DFT results

DFT (r2SCAN) gives NiTeS2 in #166 a cell volume per atom of 19.9 Å^3/atom.

DFT (r2SCAN) gives Ga2Zn3Se6 in #146 a band gap E_g neglecting spin-orbit coupling (r2SCAN) of 1.73 eV.

DFT (r2SCAN) predicts that Hf3Sb2 in #166 has a ρ_calc of 10.74 g/cm³, an avg. NN distance r_NN of 2.957 angstrom, a lattice constant a of 6.199 angstrom, a length of lattice vector c of 21.71 angstrom and a mean distance d_avg of the 11 nearest atoms from the Hf site of 3.077 angstrom.

DFT (r2SCAN) predicts that LaPt3Sn in P4mm has a bulk modulus of 118 GPa.

DFT (r2SCAN) gives amorphous Zr67Cu28Al5 (remark: a learned potential made the glass; this method failed its lab check) a κ_tot(300 K) of 5.08 W m-1 K-1, a κ_e at 300 K of 4.50 W m-1 K-1 and a vibrational thermal conductivity at 300 K of 0.58 W m-1 K-1.

HISS gives the Sc(Ti) defect in Ti2OF5 in #44 (sublattice concentration 1/8) (remark: doubtful: the cells may differ in a second way, such as a distortion that only some of them made, so their differences needn't come from the stated change) a largest on-site spin moment of 0.781 Bohr magnetons.

DFT (r2SCAN) predicts that BaSiP2O8 in #12 (T = 300 K) has a phonon frequency at which cumulative κ_lat reaches 50% of the total of 124 1/cm and a phonon frequency at which cumulative κ_lat reaches 90% of the total of 444 1/cm.

DFT (r2SCAN) gives FeNiSe4 in #14 (T = 300 K) a lattice component of thermal conductivity (κ_l) of 11 W m-1 K-1, an isotopically pure lattice thermal conductivity of 12 W m-1 K-1, a phonon thermal conductivity for a grain size of 100 nm of 7.8 W m-1 K-1, a lattice component of thermal diffusivity of 4.9 mm²/s, a volumetric specific heat at constant volume of 2.25 MJ/(m³ K) and an anharmonic phonon linewidth as a percentage of phonon frequency (weighted by heat capacity) of 0.40.

DFT (r2SCAN) predicts that Nb8SnO21 in #13 has an E_form of -2.80 eV per atom.

DFT-PBEsol predicts that Ni4Rh3 in #139 has an E_form of 0.06 eV per atom.

DFT (r2SCAN) gives sodium gallate (NaGaO2) in #166 (T = 600 K) a lattice component of thermal conductivity (κ_l) of 5.7 W m-1 K-1, an isotopically pure lattice thermal conductivity of 5.8 W m-1 K-1, a phonon thermal conductivity for a grain size of 100 nm of 4.8 W m-1 K-1, a lattice component of thermal diffusivity of 1.5 mm²/s, a volumetric specific heat at constant volume of 3.81 MJ/(m³ K) and an anharmonic phonon linewidth as a percentage of phonon frequency (weighted by heat capacity) of 5.4.

DFT (r2SCAN) predicts that Er2WO6 in P2/c has a principal EFG component V_zz at the W site of -27.7 ×10²¹ V/m² and an electric field gradient asymmetry η at the tungsten nucleus of 0.32.

r²SCAN+rVV10 gives the HgGeTe (0001) surface in #156 (Hg-terminated, with Ge beneath and, on the other side, Te-terminated, with Ge beneath) an average surface energy of 0.36 J/m² and an average of the principal surface stresses (mean of both faces, tension positive) of 0.7 N/m.

r²SCAN+rVV10 predicts that amorphous Nb-doped Al2O3 (11 cation % Nb) (remark: a learned potential made the glass) has a Cahill–Pohl κ_min at 300 K of 1.4 W m-1 K-1, a Cahill–Pohl κ_min(T → ∞) of 1.8 W m-1 K-1, a longitudinal wave velocity of 7.61 km/s and a shear-wave velocity V_S of 4.14 km/s.

r²SCAN+SOC gives valence-band holes in GePO4F in #62 an absolute Seebeck coefficient S(T = 300 K) at doping level N = 1e+18 cm⁻³ of 742 μV/K, an absolute Seebeck coefficient S(T = 300 K) at doping level N = 1e+19 cm⁻³ of 544 μV/K, an absolute Seebeck coefficient S(T = 300 K) at doping level N = 1e+20 cm⁻³ of 347 μV/K and an absolute Seebeck coefficient S(T = 300 K) at doping level N = 1e+21 cm⁻³ of 158 μV/K.

DFT (r2SCAN) gives ThCr2B6 in Immm an elastic stiffness constant C11 of 493 GPa, an elastic stiffness constant C12 of 126 GPa, an elastic stiffness constant C13 of 99.8 GPa, an elastic stiffness constant C22 of 486 GPa, an elastic stiffness constant C23 of 148 GPa and an elastic stiffness constant C33 of 568 GPa.